Simulation summary

Crystal  Symmetry  Theory  Result
3R-YCuO$_{2}$  -  MACE-MPA-0 (machine-learned potential)  volume of the conventional unit cell (hexagonal axes, Z = 3) 191.0 Å³
CoCu$_{2}$Al$_{2}$  I4/mmm, tetragonal  EAM (force field)  volume of the conventional unit cell (Z = 2) 137.2 Å³
Cd$_{2}$BiCl  R$\bar{3}$m, rhombohedral  PET-OMat-S (machine-learned potential)  volume of the conventional unit cell (hexagonal axes) 353.1 Å³; number of atoms in the cell 12
Ni8RuSe8  Fm-3m  r2SCAN  volume of the conventional unit cell 1140 Å³; number of atoms in the cell 68; volume per atom 16.76 Å³
Li$_{5}$NBr$_{2}$  Immm, orthorhombic  B1WC  volume of the conventional unit cell 268.2 Å³; number of formula units Z 2; volume per atom 16.76 Å³
Nb$_{2}$Mo$_{2}$O$_{11}$  C2/m, monoclinic  r2SCAN  volume of the conventional unit cell 426.9 Å³; number of atoms in the cell 30; volume per atom 14.23 Å³
AgCu2In5  Cm  r2SCAN  volume of the conventional unit cell (Z = 2) 329.9 Å³
IrGeSe$_{4}$  P$\bar{1}$, triclinic  rVV10  volume of the conventional unit cell 137.0 Å³; number of atoms in the cell 6
Pd$_{2}$AgH  Cmcm, orthorhombic  r2SCAN  volume of the conventional unit cell 198.6 Å³; number of atoms in the cell 16
HfPtGe  Pnma, orthorhombic  PBEsol  volume of the conventional unit cell 197.7 Å³; number of atoms in the cell 12; volume per atom 16.48 Å³
MnVOF5  P1  r²SCAN+U  volume of the conventional unit cell 97.84 Å³; number of formula units Z 1
CaIn$_{2}$O$_{4}$  Fd$\bar{3}$m, cubic  r²SCANh  volume of the conventional unit cell (56 atoms) 792.4 Å³
SrIrInGa  R3m, rhombohedral  r2SCAN  volume of the conventional unit cell (hexagonal axes) 290.8 Å³; number of formula units Z 3
SrMgZnGa2  I-4m2  PBEsol+D3(BJ)  volume of the conventional unit cell (Z = 2) 206.1 Å³
LaRu$_{3}$Si$_{2}$  P6/mmm, hexagonal  PBEsol  volume of the conventional unit cell (6 atoms) 97.97 Å³
MgTa36Si17C18  P-6m2  r2SCAN  volume of the conventional unit cell 990.7 Å³; number of atoms in the cell 72
SrPb(CO$_{3}$)$_{2}$  R3m, rhombohedral  r2SCAN  volume of the conventional unit cell (hexagonal axes, Z = 3) 389.4 Å³
HoCoC  P42/mmc  r2SCAN  volume of the conventional unit cell 89.64 Å³; number of formula units Z 2
CsRb$_{2}$BiF$_{6}$  R3, rhombohedral  HSE06  volume of the conventional unit cell (hexagonal axes) 725.7 Å³; number of formula units Z 3
AuGa$_{2}$Al$_{3}$  Cmcm, orthorhombic  PBEsol  volume of the conventional unit cell 427.0 Å³; number of formula units Z 4
Zn$_{2}$BeO$_{3}$  Cmc2$_{1}$, orthorhombic  r2SCAN  volume of the conventional unit cell (24 atoms) 236.2 Å³; volume per atom 9.840 Å³
AlGaSe$_{2}$Te  R3m, rhombohedral  HSE06+D3  volume of the conventional unit cell (hexagonal axes, Z = 3) 376.5 Å³; volume per atom 25.10 Å³
LaIr$_{2}$GaGe  P4/nmm, tetragonal  r2SCAN  volume of the conventional unit cell (10 atoms) 187.4 Å³
LaYGa$_{2}$O$_{6}$  P4/mmm, tetragonal  LDA  volume of the conventional unit cell (Z = 1) 110.3 Å³
InGeSe  R$\bar{3}$m, rhombohedral  HSE06  volume of the conventional unit cell (hexagonal axes) 524.9 Å³; number of atoms in the cell 18
Au3CuIn  Pmmn  r2SCAN  volume of the conventional unit cell 183.7 Å³; number of atoms in the cell 10
VBO$_{3}$  P$\bar{1}$, triclinic  PBE  volume of the conventional unit cell 165.4 Å³; number of atoms in the cell 20
Sc$_{6}$MgCdC$_{2}$  Fm$\bar{3}$m, cubic  PBE  volume of the conventional unit cell (40 atoms) 772.2 Å³
Li$_{2}$NbSbO$_{6}$  R$\bar{3}$, rhombohedral  SevenNet-l3i5 (machine-learned potential)  volume of the conventional unit cell (hexagonal axes) 328.6 Å³; number of atoms in the cell 30
NpPd$_{3}$  Pm$\bar{3}$m, cubic  r2SCAN  volume of the conventional unit cell (Z = 1) 70.21 Å³
NaAg$_{2}$PS$_{4}$  I$\bar{4}$2m, tetragonal  HSE06  volume of the conventional unit cell 363.9 Å³; number of atoms in the cell 16; volume per atom 22.74 Å³
CoPt$_{2}$Ni$_{2}$  R3m, rhombohedral  EAM (force field)  volume of the conventional unit cell (hexagonal axes) 185.9 Å³; number of atoms in the cell 15